First-principles data

Task: estimate the r2SCAN+rVV10 result for a (310)-oriented surface of Y3InC (space group Pm-3m).
Answer: surface energy γ 1.68 J m⁻²

Task: estimate the PBEsol result for a (110)-oriented surface of ordered W0.5Mo0.5Ge2 (space group P4/mmm) (4.7 Å thin film).
Answer: surface energy γ 1.79 J m⁻²